PBEsol predicts that Ag2ZnPbS2Te2 (Fmm2, No. 42) (remark: without LO-TO splitting) has a top zone-centre optical mode of 340 cm-1.

r2SCAN+U predicts that MnV(PO4)2F2 (P-1, No. 2) (at T = 600 K) has an ω at 50% κph accumulation of 80 cm-1 and an ω at 90% κph accumulation of 404 cm-1.

r2SCAN gives ZrV4B2 (Cmmm, No. 65) a volume per atom of 12.2 Å³/atom.

r2SCAN gives KNbF6 (P42/mcm, No. 132) a highest linear electro-optical (Pockels) coefficient of 0.00 pm/V, a maximum electro-optic figure of merit n³r of 0.00 pm/V and a max. EO figure of merit n³r/εr (εr parallel to the field) of 0.00 pm/V.